Calculations on MnGa4 (Im-3m) with HISS yield a cell volume (Z = 2) of 182.5 Å³.
With r²SCAN+D3, we obtain for RbSc(SeO3)2 (P63mc) a volume of the conventional unit cell of 326.0 Å³ and a number of formula units Z of 2.
Calculations on HfWS2Se2 (C2/m) with r²SCAN+rVV10 yield a unit-cell volume of 255.5 Å³ and a number of atoms in the cell of 12.
Calculations on MgScCu (I4mm) with DFT-r2SCAN yield a unit cell volume of 112.4 Å³ and a number of atoms in the cell of 6.